Computed values

HSE run on InGa3Sb3As (space group Pmm2) finished: calculated band gap = 0.22 eV
optPBE-vdW run on Ti2CuGe (space group P4/mmm), (001) plane strained biaxially by -1% finished: calculated band gap = 0.00 eV
N12-SX run on InSbS3 (space group P3m1), at the lattice parameters of InSbSe3 finished: calculated band gap = 1.32 eV
ωB97X run on Cd3S2Te (space group P63mc) finished: calculated band gap = 4.95 eV
rVV10 run on Bi2Sb4Se3Te6 (space group Cm), isolated sheet, 2L finished: calculated band gap = 0.38 eV
r²SCAN+rVV10 run on GeTa2O7 (space group P21/c) finished: calculated band gap = 3.09 eV
B1WC run on C14H18Br2N2Pd (space group P-1), pressurized to 4 GPa finished: calculated band gap = 3.68 eV
HSE06, corrected for spin-orbit coupling run on monoclinic TlGaSe2 finished: calculated band gap = 1.96 eV [experiment: band gap 1.95 eV (monoclinic, indirect)]